Computed values

- HfTiSi2O8 (I-4m2): r2SCAN dE_g/dP 23.2 meV/GPa, calculated volume deformation potential of the band gap a_V -5.44 eV, calculated logarithmic volume derivative of the minimum direct bandgap -5.90 eV, B 234 GPa
- AgBiPdS3 (P212121): r2SCAN minimum palladium–sulfur bond distance d_min 2.33 angstrom, minimum silver–sulfur bond distance d_min 2.50 angstrom, minimum bismuth–sulfur bond distance d_min 2.61 angstrom